Simulation summary

| Crystal | Symmetry | Method | Unit cell volume (6 atoms) [Å³] |
|---|---|---|---|
| chromium ruthenium antimonide (CrRuSb₄) | No. 10 | r²SCAN+rVV10 | 132.4 |